DFT results

[r²SCAN] HfCoRu2C (P4/mmm): mean imaginary part of the interband dielectric function from 800 to 2500 nm = 18
[r²SCAN] Mg in place of Ge or Si at the interface of Ge on Si(110), 1.59×10¹⁴ per cm²: energy of segregation from the silicon interior to the interface = -0.99 eV, energy of segregation from the germanium interior to the interface = 0.08 eV, partitioning energy (bulk Ge minus bulk Si) = -1.07 eV
[r2SCAN+U] Cs3PuF7 (Cm): energy above hull (E_hull) = 14 meV per atom, density = 4.95 g/cm3
[GGA-PBEsol] ZrCu2Sb (P63/mmc): calculated band-gap energy = 0.00 eV
[r²SCAN] corundum (aluminium oxide), Zr–C complex (Zr_Al–C_O) (remark: C_O–Zr_Al(-2) is lower with its parts further apart; C_O–Zr_Al(-2) has rearranged away from the named sites; the host may rearrange around C_O–Zr_Al(-2)): (-/2-) thermodynamic transition level above the valence band edge = 6.85 eV
[r2SCAN+rVV10] TlZnInCl6 (P312): calculated smallest direct band-gap energy Eg,dir = 3.64 eV, calculated electronic band gap Eg with SOC included = 3.46 eV
[r2SCAN with HSE06 band edges] Ruddlesden-Popper distrontium titanate, vacancy on the O sublattice (V_O), site 4e at 0 0 0.16, in the growth that favours it most: energy of defect formation with the Fermi level at the gap centre = -2.86 eV
[r²SCAN] Rb2Zn3PtF12 (R-3m): effective mass of electrons = 9.90 m_0
[r²SCAN] ZrVN (P4/nmm): magnetic moment = 0.00 μ_B/atom
[r²SCAN] ZrMn4Ga8 (I4/mmm): density = 7.40 g/cm3, energy above the lowest-energy combination of other phases = 83 meV per atom, atomization energy per atom = 3.41 eV per atom, DOS at the Fermi level = 0.53 per eV per atom
[HSE] AlSiS3 (C2/m): calculated band-gap energy = 3.24 eV
[r²SCAN] LaIrGe (P6_3/mmc): reflectivity (450 nm) = 51 %, reflectivity (550 nm) = 46 %, reflectivity (633 nm) = 49 %, reflectivity (650 nm) = 49 %
[r²SCAN] Sc2CuAs (P2_1/m): compression modulus = 99 GPa
[HSE] NiCoO2 (R-3m): magnetic moment = 0.25 μ_B/atom
[r²SCAN] CaYMnC2 (Pnma): magnetic moment = 0.00 μ_B/atom
[HSE06 with spin–orbit coupling] Si/Si0.6875Ge0.3125 on Si(110): barrier height for electrons going from Si to Si0.6875Ge0.3125 = 0.066 eV, barrier height for holes going from Si to Si0.6875Ge0.3125 = -0.341 eV, calculated band gap Eg of Si = 1.123 eV, calculated band gap Eg of Si0.6875Ge0.3125 = 0.848 eV